First-principles data

| compound | space group | method | result |
|---|---|---|---|
| Ag2F8SiSr | P2/m | DFT-r2SCAN | mean Bader atomic volume of silver 20.8 Å³; mean Bader atomic volume of strontium 17.5 Å³; mean Bader atomic volume of silicon 2.3 Å³; mean Bader atomic volume of fluorine 13.4 Å³ |
| CCuY | C2/m | DFT-r2SCAN | elastic stiffness C44 59.6 GPa; elastic stiffness C55 68.2 GPa; elastic stiffness C66 32.6 GPa; elastic stiffness C15 -13.1 GPa; elastic stiffness C25 16.1 GPa; elastic stiffness C35 5.8 GPa |